Calculations on EuAl2Se4 (Cccm, orthorhombic) with r²SCAN+rVV10 yield an RMS atomic displacement (Eu, a axis, 298 K) of 0.131 Å, a r.m.s. amplitude of vibration of europium parallel to the b axis at 298 K of 0.107 Å, an rms vibrational amplitude of europium in the c direction at 298 K of 0.105 Å, an RMS atomic displacement (Al, a axis, 298 K) of 0.083 Å, a r.m.s. amplitude of vibration of aluminum parallel to the b axis at 298 K of 0.108 Å and an rms vibrational amplitude of aluminum in the c direction at 298 K of 0.109 Å.
With r²SCAN+U, we obtain for Mg14CoMnO16 (Pmmm, orthorhombic) a hull distance of 8 meV/atom and a mass density of 3.90 g/cm3.
Calculations on B6As (R-3m) (at 300 K) with r2SCAN yield a 100 × F_cubic/F_harmonic at classical thermal displacements of 12, a four-phonon share of heat-carrying phonon scattering in per cent of 1 and a percentage contribution of tunneling to thermal conductivity of 0.00.
With PBEsol+D3(BJ), we obtain for Cu2GeTe3 (Imm2, orthorhombic) (+2% (010) biaxial strain, out-of-plane dimension fixed) a DOS within ~0.2 eV of EF of 0.225 states/eV per atom.